DFT (PBEsol) gives CaSn5Te6 [C2/m] a volume of the unit cell of 752.6 Å³ and a number of formula units Z of 2.
MACE-MPA-0 (machine-learned potential) gives TaFeRh2 [P4/mmm] a volume of the unit cell of 57.17 Å³ and a number of formula units Z of 1.
PET-OMat-S (machine-learned potential) predicts that InGa3Al2N6 [Cm] has a volume of the unit cell (24 atoms) of 288.7 Å³ and a volume per atom of 12.03 Å³.
r²SCAN+rVV10 gives GeBi2Ga2Te7 [P3m1] a volume of the unit cell (Z = 1) of 363.4 Å³.
PW91 gives wurtzite indium mononitride a volume of the unit cell of 63.81 Å³ and a number of atoms in the cell of 4.
HISS gives ScCo2Ga3 [Cmcm] a volume of the unit cell of 342.4 Å³, a number of formula units Z of 4 and a volume per atom of 14.27 Å³.
SevenNet-l3i5 (machine-learned potential) gives KNaZn2F6 [Fm-3m] a volume of the unit cell (40 atoms) of 548.5 Å³.
PET-MAD-S 1.6+D3(BJ) (machine-learned potential) gives Ga3BSb4 [P-4m2] a volume of the unit cell (8 atoms) of 203.4 Å³ and a volume per atom of 25.43 Å³.
WC predicts that In3BN4 [P3m1] has a volume of the unit cell of 105.7 Å³, a number of atoms in the cell of 8 and a volume per atom of 13.22 Å³.
r²SCAN+U predicts that Cd2Co3O8 [P-1] has a volume of the unit cell of 140.8 Å³ and a number of atoms in the cell of 13.
r2SCAN meta-GGA gives ZrTaNb [I4mm] a volume of the unit cell (6 atoms) of 118.4 Å³.
SevenNet-0 (machine-learned potential) gives W2Cr5 [C2/m] a volume of the unit cell of 182.8 Å³ and a number of formula units Z of 2.
DFT (PBEsol) gives Ni4AgSb [C2/m] a volume of the unit cell (Z = 2) of 153.9 Å³.
MACE-MPA-0 (machine-learned potential) gives HgB2ZrO6 [R-3] a volume of the unit cell (hexagonal axes, 30 atoms) of 355.7 Å³.
HSE06+D3(BJ) gives 1T-titanium(IV) selenide [P-3m1] a volume of the unit cell of 60.56 Å³ and a number of formula units Z of 1.
DFT (PBEsol) gives SrMgAu2Si2 [P-3m1] a volume of the unit cell (6 atoms) of 119.0 Å³.
optPBE-vdW predicts that La2Pd2PNO2 [P4mm] has a volume of the unit cell (Z = 1) of 138.5 Å³.
r2SCAN meta-GGA predicts that tungstia (WO3) [P21/c] has a volume of the unit cell of 216.0 Å³ and a number of formula units Z of 4.
r2SCAN meta-GGA gives SnSi3C2Ge2 [Pm] a volume of the unit cell of 125.1 Å³, a number of atoms in the cell of 8 and a volume per atom of 15.63 Å³.
AM05 gives GdAgGe [P-62m] a volume of the unit cell of 183.3 Å³, a number of formula units Z of 3 and a volume per atom of 20.37 Å³.
PET-OMat-S (machine-learned potential) gives RuCo3Al4 [P4/mmm] a volume of the unit cell (8 atoms) of 97.08 Å³.
LAK predicts that Ba2Sc2O5 [P4/mmm] has a volume of the unit cell of 145.9 Å³ and a number of atoms in the cell of 9.
DFT (PBEsol) predicts that MgZnSSe [P3m1] has a volume of the unit cell (4 atoms) of 90.12 Å³.
PET-OMat-S (machine-learned potential) gives Co3PtAl4 [R3] a volume of the unit cell (hexagonal axes) of 308.9 Å³, a number of formula units Z of 3 and a volume per atom of 12.87 Å³.